Computed values

| Crystal | Space group | Case | Method | Remark | Result | experimental value |
|---|---|---|---|---|---|---|
| AsNaSn | P6₃mc | - | PET-OMAD-S (machine-learned potential) | - | shear modulus (Hill average) 15.94 GPa; Young's modulus (Hill average) 40.15 GPa; elastic constant C11 58.76 GPa; elastic constant C12 16.55 GPa; elastic constant C13 15.88 GPa; elastic constant C33 40.30 GPa | - |
| Ac3GaO6 | P21/c | - | r2SCAN meta-GGA | - | volume 16 Å³/atom | - |
| Li3VO4 | Pmn21 | - | r2SCAN meta-GGA | - | density 2.69 g/cm³; energy above competing phases -154 meV/atom; cohesive energy 5.15 eV/atom | - |
| CaCrN | P4₂/mmc | - | r2SCAN meta-GGA | - | formation energy -0.7 eV/atom | - |
| AlSi₃Ti₄ | Pm | -0.8% biaxial strain in the (010) plane | r2SCAN meta-GGA | - | lattice constant a 5.021 Å; lattice constant b 3.679 Å; lattice constant c 6.547 Å; density 4.156 g/cm³; mean distance to the nearest neighbour 2.493 Å; shortest distance from Si to its first shell of neighbours 2.408 Å | - |
| InPdSc₂ | Fm3̄m | - | r2SCAN meta-GGA | - | formation energy -0.7 eV/atom | - |
| ordered Zn₀.₂₅Hg₀.₇₅Te | P4̄3m | - | DFT (PBEsol) | - | volume 33 Å³/atom | - |
| Ni₂Si₂TiV | Pmn2₁ | - | HSE06 hybrid DFT | - | computed band gap 0.0 eV | - |
| AsOsTe | P2₁/c | - | r2SCAN meta-GGA | - | electronic permittivity by r2SCAN 16.21 | - |
| NbO2(ClO2) | P21 | - | r2SCAN+D4 | - | static dielectric constant 35 | - |
| HfMoO5 | P21/c | - | r2SCAN meta-GGA | - | net magnetic moment 0.0 μB/atom | - |
| CaSe₂Sn | R3̄m | - | DFT (PBE) | - | hole mass (harmonic mean over directions) 0.270 m_e | - |
| Cs₂HgO₂ | I4/mmm | - | r2SCAN meta-GGA | - | computed smallest direct gap 2.609 eV | - |
| BiCl₂LuO₂ | P2₁/m | - | HSE06 hybrid DFT | - | computed band gap 5.0 eV | - |
| K8TeSe3 | Pm-3m | - | DFT (PBEsol) | - | volume 39 Å³/atom | - |
| Cs₂Fe₂K₄O₅ | C2/m | - | r2SCAN meta-GGA | - | largest atomic moment 3.08 μB; magnetisation 0.00 T; lead of parallel spins over the best other order -110 meV per magnetic atom | - |
| Cl₄O₃S₂ | P1̄ | - | r2SCAN+D4 | - | density 2.25 g/cm³; energy above competing phases 66 meV/atom | - |
| thallium(I) oxide | R3̄m | - | r2SCAN meta-GGA | - | density 9.88 g/cm³; energy above competing phases -94 meV/atom; cohesive energy 2.99 eV/atom | density = 10.36 g/cm³ (rhombohedral), cohesive energy = 2.69 eV per atom (heats of formation) |
| Al₇Ni₃O₂₄Yb₆ | I4₁/a | - | r2SCAN+U | - | volume 11 Å³/atom | - |
| MgHSCl | Pmn21 | - | HSE06 hybrid DFT | - | computed least direct gap 4.91 eV | - |
| CsRbH2 | R-3m | - | revTPSS | doubtful: it includes the strain energy of another functional's geometry | formation energy -0.2 eV/atom | - |
| CaGe₂MgO₆ | R3̄ | - | DFT (PBE) | doubtful | hole mass (harmonic mean over directions) 8.082 m_e | - |
| FeLa₂O₆V | P2₁/c | - | r2SCAN+U | - | computed band gap 1.1 eV | - |
| La2PdIn8 | P4/mmm | - | r2SCAN meta-GGA | - | formation energy -0.6 eV/atom | - |